Calculated properties

compound  functional  remark  result
Pm-3m TiRu(110) on R-3m RbDyO2(10-14)  r2SCAN+rVV10  this method failed a lab check: work of separation  work of separation 1.30 J/m²
ThRh₃(111)/tetragonal MoO₂(101) interface  r2SCAN+rVV10  -  work of separation 2.71 J/m²; shortest distance across 2.06 Å
La-ended La₂SiO₅(010)–Pd(111) interface  r2SCAN+rVV10  this method failed a lab check: a work of adhesion's change between two substrates  work of separation 1.08 J/m²; work of adhesion (at most twice the metal's surface energy) 1.08 J/m²; contact angle 115 degrees
F-43m SiC(110) on P-3m1 BaMg2P2(0001)  r2SCAN+rVV10  -  work of separation 1.38 J/m²; shortest distance across 2.07 Å; interface dipole 2.71 eV
CuAlSe₂(110)/AlAs(110) interface  r2SCAN+rVV10  -  work of separation 1.51 J/m²; shortest distance across 2.34 Å; interface dipole 0.0949 eV
HfIr₃(111)/LaZn₅(0001) interface  r2SCAN+rVV10  -  work of separation 4.00 J/m²; shortest distance across 2.55 Å; contact potential 0.28 eV
SrSe(100)/Sc₂O₃(100) interface  r2SCAN+rVV10  -  work of separation 1.21 J/m²; shortest distance across 2.38 Å; interface dipole 1.13 eV
Pa-3 PdSb2(100) on R-3m AgInO2(01-12)  r2SCAN+rVV10  this method failed a lab check: work of separation  work of separation 0.792 J/m²
TiSi(110)/Au(111) interface  r2SCAN+rVV10  -  work of separation 2.62 J/m²; shortest distance across 2.45 Å; contact potential -1.18 eV
Cmc21 K2Se3(100) on P21/c Ba2TiO4(10-1)  r2SCAN+rVV10  -  work of separation 0.79 J/m²; shortest distance across 2.64 Å; interface dipole 1.50 eV
Ti₅Se₄(110)/In(110) interface  r2SCAN+rVV10  -  work of separation 1.01 J/m²; shortest distance across 2.99 Å; contact potential -0.57 eV
ZrSi(010)/CuRhO₂(011̄2) interface  r2SCAN+rVV10  this method failed a lab check: work of separation  work of separation 2.64 J/m²
hexagonal GaN(101̄0)/TbVO₄(110) interface  r2SCAN+rVV10  -  work of separation 1.06 J/m²; shortest distance across 1.87 Å; interface dipole -0.850 eV
PrMg₂(111)/AlGaN₂(010) [wurtzite (10-10)] interface  r2SCAN+rVV10  this method failed a lab check: work of separation  work of separation 2.70 J/m²
Im-3m Cs(110) on Immm Na2PtO2(001)  r2SCAN+rVV10  this method failed a lab check: work of separation  work of separation 0.41 J/m²
ScTaO₄(111̄)/TaON(111) interface  r2SCAN+rVV10  -  work of separation 2.76 J/m²; shortest distance across 1.99 Å; interface dipole -0.160 eV
ZrSi₂(010)/Li₃Sb(100) interface  r2SCAN+rVV10  this method failed a lab check: work of separation  work of separation 1.40 J/m²
TmTl(100)/SiS₂(010) interface  r2SCAN+rVV10  this method failed a lab check: work of separation  work of separation 2.44 J/m²
Pm-3m Ti3AlC(100) on Pnma YF3(010)  r2SCAN+rVV10  this method failed a lab check: work of separation  work of separation 0.80 J/m²
Bi₂O₂Se(103)/ZnTe(110) interface  r2SCAN+rVV10  -  work of separation 0.54 J/m²; shortest distance across 1.94 Å
P-4m2 AlGaAs2(100) [zincblende (110)] on R-3m NaInS2(10-14)  r2SCAN+rVV10  -  work of separation 0.712 J/m²; shortest distance across 2.34 Å; interface dipole 1.67 eV
PtSn(101̄0)/Sn(100) interface, fit 3  r2SCAN+rVV10  -  work of separation 1.42 J/m²; shortest distance across 2.72 Å; contact potential 0.444 eV
Pbcn Mo2C(010) on Pnma Nb2C(100)  r2SCAN+rVV10  -  work of separation 5.03 J/m²; shortest distance across 2.12 Å; contact potential 0.789 eV
BaNbO₃(100)/ZnRh₂O₄(100) interface  r2SCAN+rVV10  this method failed a lab check: work of separation  work of separation 3.57 J/m²